Computed values

According to DFT (PBEsol), Rh5Co (P-3m1) has a total magnetic moment per formula unit of 1.89 μB.
According to OFR2, GdRhGa (P-62m) (remark: another spin order may be lower) has a magnetic moment of 7.09 μB per formula unit.